Calculations on PbIrF6 (space group R-3) with DFT (r2SCAN) yield a net moment of 0.12 μB/atom.
Calculations on the orthorhombic CoB(210)/cubic C(100) interface with r2SCAN+rVV10 yield a shortest distance across of 1.58 Å.
Calculations on monoclinic Na3Sr2NbSe6 (space group C2/m, monoclinic) with r2SCAN+rVV10 yield a distance to the next valence band of 0.00 eV.
Calculations on a neutral Ba vacancy defect (v(Ba)) (9-fold site) in orthorhombic Ba8Pt5 (space group Amm2, orthorhombic) (26-atom simulation cell, Pt-rich chemical potentials) with DFT (r2SCAN) yield a defect formation energy of 0.26 eV.
Calculations on PtGa2 on c-BN(001) with r2SCAN with HSE06 band edges (remark: this method failed its lab check) yield an electron barrier of 3.81 eV and a hole barrier of 1.97 eV.
Calculations on tetragonal AuAl5Te8 (space group P-42m, tetragonal) with r2SCAN+rVV10 and r2SCAN yield a strongest infrared line of 304 cm-1, a strongest infrared line's intensity of 1568 km/mol, a total infrared intensity of 4035 km/mol and a highest polar longitudinal frequency of 365 cm-1.
Calculations on monoclinic Hf3Pd2Pt (space group P21/m, monoclinic) with DFT (r2SCAN) yield a states at the Fermi level per eV per atom of its element (Hf 5d) of 0.80, a states at the Fermi level per eV per atom of its element (Pd 4d) of 0.13 and a states at the Fermi level per eV per atom of its element (Pt 5d) of 0.12.
With DFT (r2SCAN), we obtain for tetragonal AgO (space group P42/m, tetragonal) an energy of formation of -0.14 eV/atom. In the lab, Ag2O2 (P21/c) shows a formation enthalpy of -24.3 kJ/mol, or -0.063 eV/atom (single crystal, 298 K).
With HSE06 + spin-orbit coupling, we obtain for Ba3Sc2S6 (space group I4/mmm) a undoped Seebeck coefficient (900 K) of 193 μV/K.
With rev-vdW-DF2, we obtain for MoW2S4Se2 (space group P-3m1) an energy of formation of -0.58 eV/atom.
Calculations on tetragonal MnCuCo4Sn2 (space group P4/mmm, tetragonal) (1/1 SL) with hybrid DFT (HSE06) (remark: doubtful: it relaxed to a cell whose proportions differ from the given one's by over 8%) yield a density of states within about 0.4 eV of the Fermi level of 0.333 states/eV per atom, a spin polarisation near the Fermi level of -30.83 % and a largest spin moment on one atom of 4.117 μB.
Calculations on In2AlVO6 (space group R3) with r2SCAN+U shifted to the HSE06 gap yield a refractive index at 589 nm (across c) of 2.08 and a refractive index at 589 nm (along c) of 2.00.